Computed values

According to r2SCAN with HSE06 band edges, Al on the Y site in Sr6Y2Al4O15 in C2 (at the defect's most favorable μ limit) (remark: further charges may be stable) has a defect formation energy at mid-gap of 1.22 eV.

At the r2SCAN+rVV10 with HSE06 band edges level, the Te self-interstitial in BaY2Te4 in Pnma (at the defect's most favorable μ limit) (remark: further charges may be stable) shows a defect formation energy at mid-gap of 1.34 eV.

At the r2SCAN with HSE06 band edges level, a C-on-P substitution in BaZnPF in P4/nmm (at the defect's most favorable μ limit) (remark: further charges may be stable) shows a defect formation energy at mid-gap of 2.89 eV.

At the r2SCAN with HSE06 band edges level, O vacancy in α-PbO2-type GeO2 in Pbcn (in the growth that favours it most) (remark: further charges may be stable) shows a defect formation energy at mid-gap of 0.62 eV.